DFT results

KNaNiF6 [F-43m] (temperature: 300) was studied in self-consistent phonons (a learned potential corrected by r²SCAN+U, on DFT's structure as the potential relaxed it when warm), where its SCPH lattice vibrational entropy at T = 300 K (r2SCAN+U-corrected ML potential) equals 243.0 J/(mol K) and its dynamical stabilization temperature from SCPH with an r2SCAN+U-corrected potential equals 120 K.